Calculations on InAl2P2As [P3m1] with r2SCAN yield a heat of formation of -0.56 eV per atom.

Calculations on HgCdSe2 [P3m1] with r²SCAN+rVV10 yield an energy above the ground-state hull of 18 meV atom⁻¹, a cohesion energy of 2.34 eV per atom, a theoretical density of 6.81 g/cm³ and a formation energy per atom including spin-orbit coupling of -0.477 eV per atom.

Calculations on lead telluride (PbTe) [P63/mmc] with r²SCAN+rVV10 yield a shear modulus μ of 18.5 GPa, an elastic modulus of 48.4 GPa, a Poisson ratio of 0.31, a theoretical density of 8.08 g/cm³, a bulk modulus of 41.8 GPa and a universal anisotropy index A^U of 1.0. Experimentally, PbTe (Fm-3m) has a shear modulus of 21.1 GPa (300 K, from measured sound speeds, ultrasonic pulse-echo), a Young's modulus of 54.1 GPa (300 K, from measured sound speeds, ultrasonic pulse-echo) and a Poisson's ratio of 0.28 (300 K, from measured sound speeds, ultrasonic pulse-echo). Experimentally, PbTe (altaite, Fm-3m) has a density of 8.2459 g/cm³ (298 K, X-ray). Experimentally, PbTe (cubic, Fm-3m) has a bulk modulus of 39 GPa (298 K).

With r2SCAN, we obtain for MgTi3N4 [Cmmm] a shear modulus μ of 200 GPa and an elastic modulus of 478 GPa.

With HSE06, we obtain for a substitutional Zn impurity (Al or In site) at the In0.5Al0.5As/InP(001) interface (areal density 1.43 × 10¹⁴ cm⁻²) an interfacial segregation energy relative to bulk InP of -0.14 eV, an interfacial segregation energy relative to bulk In0.5Al0.5As of -0.01 eV and an impurity transfer energy from bulk InP to bulk In0.5Al0.5As of -0.14 eV.

With HSE06, we obtain for K3FeO4 [Pnma] a maximum absolute site-projected moment within Fe spheres of 2.28 μB and a maximum absolute site-projected moment within O spheres of 0.15 μB.

Calculations on MgZnK2F6 [Fm-3m] with r2SCAN yield a minimum optical phonon frequency ω_min at the Γ point (imaginary modes negative) of 80.82 cm⁻¹, an average high-frequency dielectric constant of 2.126, a zero-frequency electronic refractive index (directional average) of 1.458 and an optical birefringence (extraordinary minus ordinary) of 0.000.

With the RPA on formation and cohesion (on r²SCAN's orbitals), we obtain for ZrTiC [C2/m] an atomisation energy per atom within the random phase approximation (RPA) of 6.56 eV per atom.

Calculations on Cu2Zn8Ga [C2/m] with r2SCAN yield an absorption cross section per unit volume of a small sphere in water from 400 to 700 nm of 6.3 μm²/μm³ and an absorption cross section per unit volume of a small sphere in water from 700 to 1350 nm of 2.5 μm²/μm³.

With r²SCAN+rVV10 shifted to the HSE06 gap, we obtain for HgCdCl2 [R-3m] a calculated excess of the optical onset over the energy gap of 1.48 eV, a direct absorption onset at α = 10 μm⁻¹ of 3.46 eV, a coefficient of direct absorption for 589 nm light of 0.00 per μm and a limiting efficiency of a 0.5-micrometre-thick solar cell based on the direct absorption spectrum of 1.2 %.

With LDA, we obtain for CrC [Fm-3m] (-2% biaxial strain in the (001) plane) (remark: doubtful) a total magnetic moment per atom of 0.00 μB per atom.

Calculations on orthorhombic CaVO3 [Pnma] with r²SCAN+U yield a stiffness matrix element C11 of 307 GPa, a stiffness matrix element C12 of 133 GPa, a stiffness matrix element C13 of 137 GPa, a stiffness matrix element C22 of 295 GPa, a stiffness matrix element C23 of 111 GPa and a stiffness matrix element C33 of 308 GPa.

With r2SCAN, we obtain for TaPtAl [I4mm] a basal-plane resistivity due to electron-phonon scattering at room temperature of 18.76 μΩ cm, a phonon-limited resistivity along the c axis at room temperature of 14.62 μΩ cm, an electron-phonon coupling constant λ of 0.247 and a 300 K electron mean free path of 17.46 nm.

With HSE06, we obtain for Sr4PdO6 [R-3c] a calculated energy band gap of 3.32 eV.

With r2SCAN, we obtain for Ga6Al5 [C2/m] a L* value of 94, an a* coordinate in CIELAB color space of 0.00, a CIELAB yellow-blue coordinate b* of -1 and a C* (CIELAB color) of 1.

With r²SCAN+rVV10, we obtain for the cubic K2SnCl6(100)/tetragonal CaO2(001) interface, coincidence cell 2 an ideal work of separation (W_sep) of 0.188 J/m², a minimum interfacial distance of 2.87 angstrom and a dipole potential step across the interface of -0.104 eV.

With r2SCAN, we obtain for Ti5WAl4 [P4/mmm] a density of electronic states at ε_F of 0.52 per eV per atom.

With r2SCAN, we obtain for NbPt3 [P4/mmm] (on the lattice of MoPt3) an in-plane ρ_0 × λ (⊥ c) of 5.086 10⁻¹⁶ Ω m² and a ρλ product along [001] of 11.33 10⁻¹⁶ Ω m².

With r²SCAN+rVV10, we obtain for Co5RhTe12 [C2/m] a nearest-neighbour bond length d(Co–Te) of 2.53 angstrom and a nearest-neighbour bond length d(Rh–Te) of 2.63 angstrom.

Calculations on Ti3In5 [Pmmm] with HSE06 yield a minimum optical phonon frequency ω_min at the Γ point (imaginary modes negative) of 79.42 cm⁻¹.

Calculations on CaHgSi [Cmcm] with r2SCAN yield an average Bader charge of Ca of 1.38 e, an average Bader charge of Hg of -0.48 e and an average Bader charge of Si of -0.90 e.

Calculations on zinc dichromate (ZnCr2O7) [P21] with r2SCAN yield a stiffness matrix element C46 of -1.3 GPa.

With r²SCAN with spin–orbit coupling, we obtain for p-type carriers in Cu2HgSnTe2S2 [Fmm2] (remark: The undoped crystal's own electrons and holes change the coefficient by 10 μV/K or more up to 10²⁰ per cm³ at 300 K, up to 10²⁰ at 600 K and up to 10²¹ at 900 K, and the second set's often at heavier doping and lower temperature too. Those values, of which some even have their sign reversed, hang on the overlap, and on giving electrons and holes the same relaxation time. r2SCAN can close a real gap. HSE06 gives these bands a gap of 0.23 eV) a Seebeck coefficient (1e+18 cm⁻³ doping, 900 K) of -12 μV/K, a Seebeck coefficient (1e+19 cm⁻³ doping, 900 K) of -7 μV/K, a Seebeck coefficient (1e+20 cm⁻³ doping, 900 K) of 42 μV/K and a Seebeck coefficient (1e+21 cm⁻³ doping, 900 K) of 124 μV/K.

With r2SCAN, we obtain for Ti2WSn [P4/mmm] a density of electronic states at ε_F of 0.37 per eV per atom.